[r²SCAN] IrRe3 (#194): net moment = 0.00 μB per formula unit
[r2SCAN+rVV10] half-Heusler HfPtSn: net moment = 0.00 μB/formula unit
[r²SCAN] Ta11Ru4 (P42/mnm): magnetic moment = 0.00 μB per formula unit
[r2SCAN+rVV10] BiCoO3 (#62): magnetic moment = 0.00 μB/formula unit
[r2SCAN+rVV10] MoS4W (#25): magnetic moment = 0.00 μB per formula unit
[r²SCAN] IrTa6W2 (#148): total magnetic moment per formula unit = 0.00 μB
[r²SCAN] Li3Mn4FeNi3CuGe4 (P-43m): total magnetic moment = 18.36 μB/formula unit
[r²SCAN] Al6Ge (Amm2): magnetic moment per formula unit = 0.00 μB